| crystal | space group | theory | result |
|---|---|---|---|
| AuCuLiTl | F-43m, cubic | GGA-PBEsol | cell volume V 254.0 Å³; number of formula units Z 4 |
| Ag | Fm-3m | GGA-PBE | unit-cell volume (4 atoms) 71.18 Å³ |
| W3MoSe3Te5 | Pm | r2SCAN+D3(BJ) | cell volume V 290.3 Å³; number of atoms in the cell 12 |
| MoSi2-type Zr2Pd | I4/mmm | HSE | unit cell volume (Z = 2) 119.9 Å³; volume per atom 19.99 Å³ |
| strontium dioxide (SrO2) | Cmcm, orthorhombic | GGA-PBEsol | cell volume (12 atoms) 205.6 Å³ |
| hydrogen chloride (HCl) | P6_3mc, hexagonal | LDA | volume of the conventional unit cell 65.92 Å³; number of atoms in the cell 4 |
| NiSi2Zr | Pmn2_1, orthorhombic | GGA-PBEsol | unit cell volume 112.2 Å³; number of atoms in the cell 8 |
| Cu3Ti2 | I4/mmm, tetragonal | r²SCAN | volume of the unit cell 136.4 Å³; number of formula units Z 2 |
| trigonal Se | P3221 | PBE+D3(BJ) | volume of the unit cell (3 atoms) 72.60 Å³; volume per atom 24.20 Å³ |
| CsCu2PuCl8 | P-3m1 | r2SCAN+rVV10 | conventional cell volume (Z = 1) 379.0 Å³ |
| ISSc | R-3m, rhombohedral | r2SCAN+D3(BJ) | cell volume (hexagonal axes) 493.3 Å³; number of formula units Z 6; volume per atom 27.40 Å³ |
| TaWS2Se2 | Pm | r2SCAN+D3(BJ) | unit-cell volume (6 atoms) 120.3 Å³ |
| Ba4BiClTe2 | I4/mmm, tetragonal | r2SCAN+rVV10 | unit cell volume 672.3 Å³; number of formula units Z 2; volume per atom 42.02 Å³ |
| B4C4La | P-6m2, hexagonal | MS2 | conventional cell volume 116.1 Å³; number of formula units Z 1 |
| AlY4Zn | P4/mmm, tetragonal | PET-OMat-S (machine-learned potential) | conventional cell volume 160.0 Å³; number of formula units Z 1 |
| Al2RuW | P4/mmm, tetragonal | GGA-PBEsol | volume of the unit cell (4 atoms) 57.44 Å³; volume per atom 14.36 Å³ |
| Ag4Rh3 | I4/mmm, tetragonal | GGA-PBEsol | conventional cell volume 213.7 Å³; number of formula units Z 2 |
| C7H10O5 | P1, triclinic | BEEF-vdW | volume of the unit cell 200.3 Å³; number of formula units Z 1; volume per atom 9.105 Å³ |
| bismuth zinc titanate (Bi2ZnTiO6) | Cm, monoclinic | r2SCAN+rVV10 | conventional cell volume (20 atoms) 270.8 Å³ |
| Cu2O2Sr | I4_1/amd, tetragonal | vdW-DF3-opt2 | unit-cell volume 289.9 Å³; number of atoms in the cell 20 |
| BaCsS6Ta2 | P2_1/m, monoclinic | r²SCAN | cell volume V (Z = 2) 520.0 Å³ |
| Se5Ti3 | C2/c, monoclinic | GGA-PBEsol | unit cell volume (Z = 4) 633.3 Å³ |
| Ag2As2Th | P-3m1, trigonal | r²SCAN | cell volume V 114.2 Å³; number of formula units Z 1; volume per atom 22.85 Å³ |
| Al3CuGe2Mg3 | P-62m, hexagonal | GGA-PBEsol | unit cell volume 155.2 Å³; number of formula units Z 1 |